First-principles data

KEuGeSe4 (P2_1/m, #11) by r²SCAN+rVV10 => closest Ge–Se contact distance 2.31 Å, closest Eu–Se contact distance 3.02 Å, closest K–Se contact distance 3.32 Å
CaInBr6 (Fm-3m, #225) by DFT-r2SCAN => Poisson's ratio from the Hill-averaged bulk and shear moduli 0.353